Computed values

DFT (r2SCAN) gives Bi2Pd3Te2 [C2/m] a Pd 4d projected DOS at the Fermi level (states/eV per Pd atom) of 0.14, a Bi 6s projected DOS at the Fermi level (states/eV per Bi atom) of 0.014, a Bi 6p projected DOS at the Fermi level (states/eV per Bi atom) of 0.40, a Te 5s projected DOS at the Fermi level (states/eV per Te atom) of 0.008 and a Te 5p projected DOS at the Fermi level (states/eV per Te atom) of 0.26.

DFT (r2SCAN) predicts that Ag2Ca3Pt [Cmmm] has a shear modulus of 21.4 GPa, a Young's modulus of 56.0 GPa, a Poisson ratio of 0.31, a density of 6.26 g/cm3, a bulk modulus of elasticity of 49.1 GPa and a universal anisotropy index A^U of 0.21.

r²SCAN+U+rVV10 gives Cu3O4Tl [P4/mmm] a density of 7.10 g/cm3 and an energy above the convex hull of competing phases of 153 meV atom⁻¹.

DFT (r2SCAN) gives O8Ta3W [I4/mmm] an E_form of -2.29 eV atom⁻¹.

DFT (r2SCAN) predicts that LaO6ScTc [C2] has an E_form of -2.79 eV atom⁻¹.

r²SCAN with HSE06 band edges gives a N-for-O substitution in ordered Hf0.75Ti0.25O2 [P-1] (2i site at (0.04, 0.03, 0.62), under the growth conditions most favorable for the defect) (remark: further charges may be stable) a defect formation energy at mid-gap of 1.87 eV.

HSE12s+SOC predicts that a (110)-oriented surface of InSTe [Cmcm] (d_slab = 11.3 Å) has a density of states within about 0.2 eV of the Fermi energy of 0.202 states/eV per atom.

DFT (r2SCAN) gives a (100)-oriented surface of CN2OSn2 [Pccn] (outermost layer half a plane of N, subsurface half a plane of C, Sn, half a plane of N and O) a surface energy per unit area of 0.39 J m-2.

DFT (r2SCAN) gives CsH2LiPd [I4mm] an orientationally averaged effective hole mass (harmonic average) of 0.319 m_e.

DFT (r2SCAN) predicts that YRhO3 [Pnma] (at 600 K) has a median mean free path of heat carriers of 6.5 nm, a median group speed of heat-conducting phonon modes of 3.2 km/s and a thermal-conductivity-weighted median phonon lifetime of 1.7 ps.

hybrid DFT (HSE06) gives Al2BaO4 [Ama2] (under biaxial strain of +2% in the (001) plane) a calculated electronic band gap of 5.53 eV. In the lab, unstrained Al2BaO4 (P63) shows a band gap of 5.8 eV (approximate).

DFT (r2SCAN) gives scheelite-type AsO4Y [I41/a] (evaluated at temperature T = 300 K) a phonon frequency below which 50% of the heat is carried for a grain size of 100 nm of 118 cm⁻¹ and a phonon frequency below which 90% of the heat is carried for a grain size of 100 nm of 258 cm⁻¹.